FeNiPdPt (Pmmm, orthorhombic)
functional: GGA-PBEsol
longest distance from Pt to its first shell of neighbours: 2.685 Å